Ge$_4$Sn$_2$Te$_3$Se$_3$ in C2/m by DFT-r2SCAN → conventional cell volume 650.2 Å³, number of formula units Z 2, volume per atom 27.09 Å³
ScSb$_2$O$_4$Cl in P4/mmm by DFT-PBEsol → unit-cell volume (8 atoms) 114.4 Å³
SrAs$_2$Se$_4$ in P1 by TM → volume of the conventional unit cell 195.6 Å³, number of formula units Z 1
YCoC$_2$ in P4$_1$ by DFT-r2SCAN → unit cell volume 191.5 Å³, number of formula units Z 4
CrCoSi in Pnma by DFT-r2SCAN → unit cell volume (Z = 4) 143.5 Å³, volume per atom 11.96 Å³
LaThBr in P$\bar{3}$m1 by r2SCAN+rVV10 → unit cell volume (Z = 2) 198.4 Å³
Ni$_2$AuGa in P4/mmm by r2SCAN+rVV10 → cell volume V (Z = 1) 51.28 Å³, volume per atom 12.82 Å³
Tl$_2$SCl$_4$IBr in I4mm by MACE-MPA-0 (machine-learned potential) → unit-cell volume (Z = 2) 576.6 Å³, volume per atom 32.03 Å³
Li$_2$Ba$_2$AsBi in P$\bar{6}$m2 by DFT-PBEsol → cell volume (6 atoms) 175.1 Å³
W in Fm$\bar{3}$m by DFT (LDA) → unit cell volume 62.47 Å³, number of atoms in the cell 4
VPd$_5$S in P4/mmm by DFT-r2SCAN → cell volume 106.4 Å³, number of atoms in the cell 7
Tb4O4(O2)Cl2 in R-3m by DFT-HSE06 → unit cell volume (hexagonal axes) 634.0 Å³, number of atoms in the cell 36